Calculations on Sr2Pd2Zn3 (C2/m, No. 12) with DFT-PBEsol yield a unit cell volume (Z = 2) of 296.3 Å³.
With BLYP+D4, we obtain for AgGaTe2 (I-42d, No. 122) a volume of the conventional unit cell of 487.9 Å³ and a number of atoms in the cell of 16.
With hybrid DFT (HSE06), we obtain for SbTeI (C2/m) a unit-cell volume of 461.2 Å³ and a number of formula units Z of 4.
Calculations on KP2N3F2 (Pnc2, No. 30) with DFT (r2SCAN) yield a unit cell volume of 211.4 Å³ and a number of formula units Z of 2.
Calculations on BaLaAuTe3 (Cmcm) with DFT (r2SCAN) yield a cell volume of 825.0 Å³, a number of formula units Z of 4 and a volume per atom of 34.38 Å³.
Calculations on In2AlN3 (P-3m1, No. 164) with DFT (r2SCAN) yield a unit cell volume of 67.11 Å³, a number of formula units Z of 1 and a volume per atom of 11.18 Å³.
With DFT (r2SCAN), we obtain for ZrPt2Sn (P4_2/mmc, No. 131) a unit cell volume (16 atoms) of 301.6 Å³.
With MACE-MPA-0 (machine-learned potential), we obtain for CdSnBi2 (Pmmn, No. 59) a cell volume (8 atoms) of 240.8 Å³.
Calculations on inverse perovskite Sc3AlN with PET-OMAD-S (machine-learned potential) yield a cell volume V of 83.68 Å³ and a number of atoms in the cell of 5.
Calculations on delta-WN (P-6m2) with PET-OMAD-S (machine-learned potential) yield a conventional cell volume of 20.21 Å³ and a number of formula units Z of 1.
With SevenNet-0 (machine-learned potential), we obtain for SnO2 (P3_121, No. 152) a unit-cell volume (Z = 3) of 158.9 Å³.
With HISS, we obtain for Ti3W3Ge2Si (P-62m, No. 189) a conventional cell volume (Z = 1) of 136.2 Å³ and a volume per atom of 15.13 Å³.